Simulation summary

Ru<sub>2</sub>Pd<sub>3</sub>Sb<sub>5</sub> (P-1) by r2SCAN+rVV10 → unit-cell volume 775.2 Å³, number of formula units Z 4
Li2ZnTiO4 (P2/m) by hybrid DFT (HSE06) → unit-cell volume 73.20 Å³, number of formula units Z 1, volume per atom 9.150 Å³
ZnSiN<sub>2</sub> (P3m1) by PET-OMAD-S (machine-learned potential) → unit cell volume 41.84 Å³, number of formula units Z 1
Ag2CdSnS4 (Pmn21) by DFT (PBEsol) → unit cell volume 380.4 Å³, number of formula units Z 2, volume per atom 23.78 Å³
rock-salt GeS (Fm-3m) by DFT (r2SCAN) → cell volume 157.0 Å³, number of formula units Z 4, volume per atom 19.63 Å³
RaMnAm<sub>2</sub>S<sub>5</sub> (I4/mcm) by DFT (r2SCAN) → cell volume 859.0 Å³, number of atoms in the cell 36
ScFe2B2 (I4/mmm) by DFT (r2SCAN) → unit cell volume 104.1 Å³, number of formula units Z 2
double perovskite Sr<sub>2</sub>FeWO<sub>6</sub> by r2SCAN+U → cell volume V (Z = 2) 253.8 Å³
CsPbBrCl<sub>2</sub> (Pmn2<sub>1</sub>) by PET-OMAD-S+D3(BJ) (machine-learned potential) → volume of the conventional unit cell 638.4 Å³, number of formula units Z 4
Ba5Se4Te (Immm) by DFT (r2SCAN) → unit-cell volume 763.4 Å³, number of formula units Z 2, volume per atom 38.17 Å³
GaAl<sub>5</sub>As<sub>6</sub> (C2/m) by SevenNet-0 (machine-learned potential) → volume of the unit cell 453.3 Å³, number of formula units Z 2
Fe<sub>2</sub>GeSi (P2<sub>1</sub>) by DFT (r2SCAN) → volume of the unit cell 94.96 Å³, number of formula units Z 2